Crystal	Space group	Case	Functional	Remark	Result
tetragonal CaO6Sr2W	-	holes	r²SCAN with spin–orbit coupling	-	(S²σ/τ)_max at T = 300 K 26 ×10¹⁰ W/(m K² s); (S²σ/τ)_max at T = 600 K 30 ×10¹⁰ W/(m K² s); (S²σ/τ)_max at T = 900 K 33 ×10¹⁰ W/(m K² s)
Au2BaS3SeSn	P1, triclinic	holes	HSE06 with spin–orbit coupling	-	(S²σ/τ)_max at T = 300 K 3.6 ×10¹⁰ W/(m K² s); (S²σ/τ)_max at T = 600 K 9.3 ×10¹⁰ W/(m K² s); (S²σ/τ)_max at T = 900 K 16 ×10¹⁰ W/(m K² s)
O4PtZn2	P4322, tetragonal	electrons	r²SCAN with spin–orbit coupling	-	(S²σ/τ)_max at T = 300 K 11 ×10¹⁰ W/(m K² s); (S²σ/τ)_max at T = 600 K 23 ×10¹⁰ W/(m K² s); (S²σ/τ)_max at T = 900 K 31 ×10¹⁰ W/(m K² s)
BaTiO3	P21/m	electrons	HSE06 with spin–orbit coupling	-	(S²σ/τ)_max at T = 300 K 4.9 ×10¹⁰ W/(m K² s); (S²σ/τ)_max at T = 600 K 14 ×10¹⁰ W/(m K² s); (S²σ/τ)_max at T = 900 K 22 ×10¹⁰ W/(m K² s)
Mo2O7Zn	P21, monoclinic	electrons	HSE06 with spin–orbit coupling	The electrons are so heavy that they may hop rather than move in bands, which the calculation assumes	(S²σ/τ)_max at T = 300 K 5.9 ×10¹⁰ W/(m K² s); (S²σ/τ)_max at T = 600 K 9.8 ×10¹⁰ W/(m K² s); (S²σ/τ)_max at T = 900 K 11 ×10¹⁰ W/(m K² s)
Cu2GeS4Sr	P3221, trigonal	electrons	HSE06 with spin–orbit coupling	-	(S²σ/τ)_max at T = 300 K 7.6 ×10¹⁰ W/(m K² s); (S²σ/τ)_max at T = 600 K 18 ×10¹⁰ W/(m K² s); (S²σ/τ)_max at T = 900 K 25 ×10¹⁰ W/(m K² s)
Cs2SiAs2	Ibam	electrons	r²SCAN with spin–orbit coupling	-	(S²σ/τ)_max at T = 300 K 26 ×10¹⁰ W/(m K² s); (S²σ/τ)_max at T = 600 K 48 ×10¹⁰ W/(m K² s); (S²σ/τ)_max at T = 900 K 61 ×10¹⁰ W/(m K² s)
CuS3Ta	Pnma, orthorhombic	electrons	HSE06 with spin–orbit coupling	-	(S²σ/τ)_max at T = 300 K 13 ×10¹⁰ W/(m K² s); (S²σ/τ)_max at T = 600 K 24 ×10¹⁰ W/(m K² s); (S²σ/τ)_max at T = 900 K 36 ×10¹⁰ W/(m K² s)
AuLaSeSrTe2	Cmcm, orthorhombic	electrons	r²SCAN with spin–orbit coupling	The undoped crystal's own electrons and holes change the coefficient by 10 μV/K or more up to 10¹⁸ per cm³ at 900 K, and the second set's often at heavier doping and lower temperature too. Those values hang on the gap, and on giving electrons and holes the same relaxation time. r2SCAN usually makes a gap too narrow	(S²σ/τ)_max at T = 300 K 6.1 ×10¹⁰ W/(m K² s); (S²σ/τ)_max at T = 600 K 16 ×10¹⁰ W/(m K² s); (S²σ/τ)_max at T = 900 K 27 ×10¹⁰ W/(m K² s)
Ca2OTe	P4/nmm	holes	r²SCAN with spin–orbit coupling	-	(S²σ/τ)_max at T = 300 K 9.6 ×10¹⁰ W/(m K² s); (S²σ/τ)_max at T = 600 K 20 ×10¹⁰ W/(m K² s); (S²σ/τ)_max at T = 900 K 31 ×10¹⁰ W/(m K² s)
hexagonal lithium phosphide	P63/mmc, hexagonal	electrons	r²SCAN with spin–orbit coupling	-	(S²σ/τ)_max at T = 300 K 4.7 ×10¹⁰ W/(m K² s); (S²σ/τ)_max at T = 600 K 13 ×10¹⁰ W/(m K² s); (S²σ/τ)_max at T = 900 K 23 ×10¹⁰ W/(m K² s)
AsBa2GaSn	P21/m, monoclinic	holes	r²SCAN with spin–orbit coupling	The undoped crystal's own electrons and holes change the coefficient by 10 μV/K or more up to 10¹⁹ per cm³ at 300 K, up to 10²⁰ at 600 K and up to 10²⁰ at 900 K, and the second set's often at heavier doping and lower temperature too. Those values hang on the gap, and on giving electrons and holes the same relaxation time. r2SCAN usually makes a gap too narrow. HSE06 gives these bands a gap of 0.22 eV	(S²σ/τ)_max at T = 300 K 4.2 ×10¹⁰ W/(m K² s); (S²σ/τ)_max at T = 600 K 9.5 ×10¹⁰ W/(m K² s); (S²σ/τ)_max at T = 900 K 10 ×10¹⁰ W/(m K² s)
HfRh3B	Pm-3m	electrons	r²SCAN with spin–orbit coupling	The undoped crystal's own electrons and holes change the coefficient by 10 μV/K or more up to 10¹⁹ per cm³ at 300 K, up to 10²⁰ at 600 K and up to 10²⁰ at 900 K, and the second set's often at heavier doping and lower temperature too. Those values hang on the gap, and on giving electrons and holes the same relaxation time. r2SCAN usually makes a gap too narrow. HSE06 gives these bands a gap of 0.11 eV	(S²σ/τ)_max at T = 300 K 3.5 ×10¹⁰ W/(m K² s); (S²σ/τ)_max at T = 600 K 12 ×10¹⁰ W/(m K² s); (S²σ/τ)_max at T = 900 K 22 ×10¹⁰ W/(m K² s)
cubic BaZrO3	Pm-3m	electrons	r²SCAN with spin–orbit coupling	-	(S²σ/τ)_max at T = 300 K 13 ×10¹⁰ W/(m K² s); (S²σ/τ)_max at T = 600 K 42 ×10¹⁰ W/(m K² s); (S²σ/τ)_max at T = 900 K 79 ×10¹⁰ W/(m K² s)
ClHg2P3	C2/c, monoclinic	electrons	HSE06 with spin–orbit coupling	-	maximum PF/τ at 600 K with a Seebeck coefficient of at least 100 μV/K in magnitude 13 ×10¹⁰ W/(m K² s); maximum PF/τ at 900 K with a Seebeck coefficient of at least 100 μV/K in magnitude 27 ×10¹⁰ W/(m K² s)
CuGaMg2S4	I-42m, tetragonal	electrons	HSE06 with spin–orbit coupling	-	(S²σ/τ)_max at T = 300 K 2.0 ×10¹⁰ W/(m K² s); (S²σ/τ)_max at T = 600 K 6.1 ×10¹⁰ W/(m K² s); (S²σ/τ)_max at T = 900 K 16 ×10¹⁰ W/(m K² s)